DFT results

CdZnSi₂P₄ (I-4, no. 82) by r²SCAN → calculated smallest valence-to-conduction band separation at the same k-point 1.71 eV
Y3SbO3 (C2/m) by r²SCAN → rms displacement of Y along the a axis at 298 K 0.077 Å, √⟨u_b²⟩ of Y at 298 K 0.071 Å, √⟨u_c²⟩ of Y at 298 K 0.084 Å, rms displacement of Sb along the a axis at 298 K 0.081 Å, √⟨u_b²⟩ of Sb at 298 K 0.081 Å, √⟨u_c²⟩ of Sb at 298 K 0.084 Å
MnSb2S4 (C2/m) by r²SCAN+rVV10 → electron effective mass m* 0.40 m₀
TiCr₃Ge₂C₂ (P3m1, no. 156) by r²SCAN (remark: the magnetic order is undecided) → maximum local magnetic moment 2.05 Bohr magnetons, spontaneous magnetization 0.21 T, magnitude of the spin polarisation P at the Fermi energy 7 %, ferromagnetic stabilization energy relative to the lowest competing magnetic order -55 meV per magnetic atom
Cu(111)–MgGa₂O₄(001) interface by r²SCAN+rVV10 → interface distance d_int 2.36 Å
La₂MgAg₃ (P-3m1, no. 164) by r²SCAN → elastic constant C11 66.2 GPa, elastic constant C12 58.7 GPa, elastic constant C13 39.9 GPa, elastic constant C33 86.5 GPa, elastic constant C44 11.1 GPa, elastic constant C14 -6.0 GPa
SrAlSb (Pnma, no. 62) by r²SCAN+rVV10 → Sr 4d PDOS at E_F (states/eV/Sr atom) 0.058, Al 3p PDOS at E_F (states/eV/Al atom) 0.096, Sb 5s PDOS at E_F (states/eV/Sb atom) 0.007, Sb 5p PDOS at E_F (states/eV/Sb atom) 0.044
Ag₂TeI₆ (R-3, no. 148) by rVV10 → harmonic average of the effective mass of holes over crystal directions 0.901 m₀, shear modulus (VRH average) 8.16 GPa, aggregate Young's modulus Y (VRH) 21.72 GPa, elastic stiffness constant C11 36.46 GPa, elastic stiffness constant C12 17.43 GPa